DFT results

Task: estimate the r²SCAN+rVV10 with HSE06 band edges result for the Cd<sub>Sn</sub> defect in Cs<sub>2</sub>CdSn<sub>3</sub>Se<sub>8</sub> (P2<sub>1</sub>2<sub>1</sub>2<sub>1</sub>, orthorhombic) (site 4a at 0.23 0.43 0.98) (remark: further charges may be stable).
Answer: (2+/0) defect level above the top of the valence band 0.51 eV, (2+/0) defect level below the bottom of the conduction band 1.50 eV, (0/-) defect level above the top of the valence band 1.16 eV, (0/-) defect level below the bottom of the conduction band 0.86 eV, (-/2-) defect level above the top of the valence band 1.30 eV and (-/2-) defect level below the bottom of the conduction band 0.72 eV